Compound & Symmetry & Case & Theory & Result \\
\hline
TaZnAl & P4/nmm & constrained to the TaAuAl lattice & r2SCAN & mean distance to the closest neighbouring atom 2.786 Å; mean bond length between the Zn site and its 10 nearest neighbours 2.835 Å \\
Ni8Zn & I4/mmm & (301) surface & r2SCAN & WF 4.88 eV \\